Calculated properties

At the r2SCAN+rVV10 level, PbMgSnBr6 (P42nm) shows a principal component of the electric field gradient at the lead site of -5.57 ×10²¹ V/m², an electric field gradient asymmetry η at the lead nucleus of 0.26, a principal component of the electric field gradient at the magnesium site of -0.21 ×10²¹ V/m², an electric field gradient asymmetry η at the magnesium nucleus of 0.29, a Mg quadrupolar coupling magnitude of 0.999 MHz and a highest-frequency Mg NQR line of 0.295 MHz. According to r2SCAN+rVV10, C$_{16}$H$_{20}$N$_{10}$O$_{8}$Zn (P$\bar{1}$) has a principal component of the electric field gradient at the zinc site of 2.15 ×10²¹ V/m², an electric field gradient asymmetry η at the zinc nucleus of 0.40, a Zn quadrupolar coupling magnitude of 6.33 MHz and a highest-frequency Zn NQR line of 1.84 MHz. According to r2SCAN+rVV10, C$_{12}$H$_{7}$Br$_{2}$N (P2$_{1}$) has a principal component of the electric field gradient at the nitrogen site of -7.84 ×10²¹ V/m², an electric field gradient asymmetry η at the nitrogen nucleus of 0.11, a N quadrupolar coupling magnitude of 3.88 MHz and a highest-frequency N NQR line of 3.01 MHz. At the r2SCAN+rVV10 level, RbLuTe4 (P4/nbm) shows a principal component of the electric field gradient at the rubidium site of -1.86 ×10²¹ V/m², an electric field gradient asymmetry η at the rubidium nucleus of 0.00, a Rb quadrupolar coupling magnitude of 6.01 MHz, a highest-frequency Rb NQR line of 3.01 MHz, a principal component of the electric field gradient at the lutetium site of 4.77 ×10²¹ V/m² and an electric field gradient asymmetry η at the lutetium nucleus of 0.00. According to DFT (r2SCAN), NiCa$_{2}$Si (Amm2) has a principal component of the electric field gradient at the nickel site of -6.01 ×10²¹ V/m², an electric field gradient asymmetry η at the nickel nucleus of 0.31, a Ni quadrupolar coupling magnitude of 23.5 MHz, a highest-frequency Ni NQR line of 12.0 MHz, a principal component of the electric field gradient at the silicon site of -4.64 ×10²¹ V/m² and an electric field gradient asymmetry η at the silicon nucleus of 0.06. At the r2SCAN+rVV10 level, C$_{3}$H$_{3}$O$_{2}$N$_{4}$I (P$\bar{1}$) shows a principal component of the electric field gradient at the iodine site of 137 ×10²¹ V/m², an electric field gradient asymmetry η at the iodine nucleus of 0.15, an I quadrupolar coupling magnitude of 2283 MHz and a highest-frequency I NQR line of 682 MHz. At the DFT (r2SCAN) level, Nb$_{2}$ScSr$_{3}$O$_{9}$ (P$\bar{3}$m1) shows a principal component of the electric field gradient at the scandium site of -0.27 ×10²¹ V/m², an electric field gradient asymmetry η at the scandium nucleus of 0.00, a Sc quadrupolar coupling magnitude of 1.44 MHz, a highest-frequency Sc NQR line of 0.309 MHz, a principal component of the electric field gradient at the niobium site of 0.18 ×10²¹ V/m² and an electric field gradient asymmetry η at the niobium nucleus of 0.00. According to DFT (r2SCAN), Al$_{6}$Hf$_{2}$Sc (P6/mmm) has a principal component of the electric field gradient at the scandium site of -3.56 ×10²¹ V/m², an electric field gradient asymmetry η at the scandium nucleus of 0.00, a Sc quadrupolar coupling magnitude of 19.0 MHz, a highest-frequency Sc NQR line of 4.06 MHz, a principal component of the electric field gradient at the hafnium site of -23.1 ×10²¹ V/m² and an electric field gradient asymmetry η at the hafnium nucleus of 0.00. At the DFT (r2SCAN) level, La4CTe (C2/c) shows a principal component of the electric field gradient at the carbon site of -0.43 ×10²¹ V/m², an electric field gradient asymmetry η at the carbon nucleus of 0.56, a principal component of the electric field gradient at the tellurium site of -0.99 ×10²¹ V/m² and an electric field gradient asymmetry η at the tellurium nucleus of 0.52. According to r2SCAN+rVV10, silver(II) hexafluoroantimonate (P$\bar{1}$) has a principal component of the electric field gradient at the silver site of -24.8 ×10²¹ V/m², an electric field gradient asymmetry η at the silver nucleus of 0.12, a principal component of the electric field gradient at the antimony site of 5.68 ×10²¹ V/m², an electric field gradient asymmetry η at the antimony nucleus of 0.74, a Sb quadrupolar coupling magnitude of 74.5 MHz and a highest-frequency Sb NQR line of 20.6 MHz. At the DFT (r2SCAN) level, GaMn$_{6}$HfGe$_{5}$ (P6mm) shows a principal component of the electric field gradient at the hafnium site of -6.69 ×10²¹ V/m², an electric field gradient asymmetry η at the hafnium nucleus of 0.00, a Hf quadrupolar coupling magnitude of 545 MHz, a highest-frequency Hf NQR line of 117 MHz, a principal component of the electric field gradient at the gallium site of -1.18 ×10²¹ V/m² and an electric field gradient asymmetry η at the gallium nucleus of 0.00. According to DFT (r2SCAN), Ca2(CO3)F2 (Pbcn) has a principal component of the electric field gradient at the fluorine site of 2.00 ×10²¹ V/m² and an electric field gradient asymmetry η at the fluorine nucleus of 0.36. According to DFT (r2SCAN), RbThBS4 (P21/m, monoclinic) has a principal component of the electric field gradient at the rubidium site of 3.45 ×10²¹ V/m², an electric field gradient asymmetry η at the rubidium nucleus of 0.56, a Rb quadrupolar coupling magnitude of 11.1 MHz, a highest-frequency Rb NQR line of 5.85 MHz, a principal component of the electric field gradient at the thorium site of -26.2 ×10²¹ V/m² and an electric field gradient asymmetry η at the thorium nucleus of 0.88. At the r2SCAN+rVV10 level, C$_{6}$H$_{20}$CuN$_{4}$O$_{6}$ (P$\bar{1}$) shows a principal component of the electric field gradient at the copper site of -7.56 ×10²¹ V/m², an electric field gradient asymmetry η at the copper nucleus of 0.19, a Cu quadrupolar coupling magnitude of 40.2 MHz and a highest-frequency Cu NQR line of 20.2 MHz. According to DFT (r2SCAN), Rh$_{2}$BaSi$_{2}$ (I4/mmm) has a principal component of the electric field gradient at the barium site of -12.5 ×10²¹ V/m², an electric field gradient asymmetry η at the barium nucleus of 0.00, a Ba quadrupolar coupling magnitude of 71.5 MHz, a highest-frequency Ba NQR line of 35.8 MHz, a principal component of the electric field gradient at the rhodium site of 1.38 ×10²¹ V/m² and an electric field gradient asymmetry η at the rhodium nucleus of 0.00. According to r2SCAN+rVV10, CaSrAsBr (R3m) has a principal component of the electric field gradient at the bromine site of -3.28 ×10²¹ V/m², an electric field gradient asymmetry η at the bromine nucleus of 0.00, a Br quadrupolar coupling magnitude of 24.5 MHz and a highest-frequency Br NQR line of 12.3 MHz.